We ran DFT-r2SCAN on Cu₄Zn₂Sn₂SeS₇ [Pm, #6] and found that its unit cell volume is 323.4 Å³, its number of formula units Z is 1 and its volume per atom is 20.21 Å³.
When ZrSi₂Ge₃ [Cm, #8] is calculated with PET-OMAD-S (machine-learned potential), the unit cell volume is 481.1 Å³ and the number of atoms in the cell is 24.
We ran DFT-PBEsol on CoAg [Cmmm, #65] and found that its unit cell volume is 55.43 Å³ and its number of atoms in the cell is 4.
When RbO₄Br [Pnma, #62] is calculated with MACE-MPA-0 (machine-learned potential), the unit cell volume is 477.7 Å³ and the number of atoms in the cell is 24.